formula, symmetry, system, method, remark, result
Zn2BeO3, #44, holes, HSE06 with spin–orbit coupling, -, highest power factor over relaxation time (300 K) 9.5 ×10¹⁰ W/(m K² s); highest power factor over relaxation time (600 K) 25 ×10¹⁰ W/(m K² s); highest power factor over relaxation time (900 K) 43 ×10¹⁰ W/(m K² s)
Mg2TiIr5B2, #127, "neutral vacancy on the magnesium sublattice, Mg-rich conditions", r2SCAN, -, unrelaxed formation energy 3.52 eV
RhPdGe, #216, -, r2SCAN, -, interband ε2 (3 eV) 11; interband ε2 (5 eV) 7.8
SrMgS2O8, R-3, "+3% biaxial strain in the (0001) plane, other dimensions held", HSE06+BSE, -, binding energy of the lowest direct exciton 1.159 eV; refractive index at 589 nm with excitons 1.679
CrFeH, #51, -, PBEsol, -, volume 7.6 Å³/atom
ZnCd4S3Se2, R3m, -, PBEsol, -, hole mass (harmonic mean over directions) 0.275 m_e
ordered Mg0.25Zn0.75Se, #12, -, WC, doubtful: it includes the strain energy of another functional's geometry, formation energy -0.65 eV/atom
Ga2Si2O7, #12, -, HSE06, -, calculated least direct gap 5.74 eV; calculated band gap with spin-orbit coupling 5.74 eV; density 4.47 g/cm³; energy above competing phases 75 meV/atom